Computed values

Q: What does r2SCAN+rVV10 with HSE06 band edges give for a Sr₃Ti₂O₇(001)/MoSe₂(0001) heterostructure?
A: The valence band offset of Sr₃Ti₂O₇ with respect to MoSe₂ is 0.0285 eV and the conduction band offset of Sr₃Ti₂O₇ with respect to MoSe₂ is 2.08 eV.

Task: estimate the HSE result for F-43m AlSb(100) on P-4m2 InGaSb2(001) [zincblende (100)], fit 4 (remark: not checked against measurements).
Answer: valence band offset of AlSb with respect to InGaSb₂ -0.58 eV and conduction band offset of AlSb with respect to InGaSb₂ 0.86 eV

Q: What does r2SCAN+rVV10 with HSE06 band edges give for P4/nmm LaOBr(001) on P63mc CdSe(10-10)?
A: The valence band offset of LaOBr with respect to CdSe is -1.43 eV and the conduction band offset of LaOBr with respect to CdSe is 2.14 eV.

Task: estimate the r2SCAN+rVV10 with HSE06 band edges result for F-43m AlAs(110) on Pm-3m SrTiO3(110).
Answer: valence band offset of AlAs with respect to SrTiO₃ 3.17 eV and conduction band offset of AlAs with respect to SrTiO₃ 1.81 eV

Q: What does r2SCAN+rVV10 with HSE06 band edges give for a ScAlN₂(100) [wurtzite (11-20)]/CdTe(110) heterostructure?
A: The valence band offset of ScAlN₂ with respect to CdTe is -0.26 eV and the conduction band offset of ScAlN₂ with respect to CdTe is 2.66 eV.

Task: estimate the r2SCAN+rVV10 with HSE06 band edges result for a B₆As(01-12)/SrTiO₃(110) heterostructure.
Answer: valence band offset of B₆As with respect to SrTiO₃ 1.83 eV and conduction band offset of B₆As with respect to SrTiO₃ 1.89 eV

Q: What does r2SCAN+rVV10 with HSE06 band edges give for a LaAsTe(100)/NdBO₃(100) heterostructure (remark: 4f levels left out)?
A: The valence band offset of LaAsTe with respect to NdBO₃ is 5.10 eV and the conduction band offset of LaAsTe with respect to NdBO₃ is -0.86 eV.

Q: What does r2SCAN+rVV10 with HSE06 band edges give for a MoO₃(100)/ZnSnP₂(110) heterostructure?
A: The valence band offset of MoO₃ with respect to ZnSnP₂ is -2.90 eV and the conduction band offset of MoO₃ with respect to ZnSnP₂ is -1.42 eV.